We ran r2SCAN on orthorhombic Bi2Pd8La in Immm, orthorhombic and found that its shortest Pd–Pd bond length is 2.51 angstrom, its La–Pd nearest-neighbor distance is 2.75 angstrom and its Pd–Bi nearest-neighbor distance is 2.85 angstrom.
We ran HSE06 on tetragonal AuAg2MnS4 in I-42m, tetragonal (biaxially strained by +0.5% in the (001) plane) and found that its lowest zone-centre optic mode frequency (negative when imaginary) is -37.37 cm-1.
We ran r2SCAN on rhombohedral PuBiNa2O6 in R3, rhombohedral and found that its E above hull is 49 meV atom⁻¹, its cohesive energy is 4.48 eV per atom, its density ρ is 6.92 g/cm3 and its formation energy with SOC is -2.019 eV per atom.
We ran r2SCAN on monoclinic BiLi3I6 in C2, monoclinic and found that its r2SCAN gap without SOC is 2.93 eV.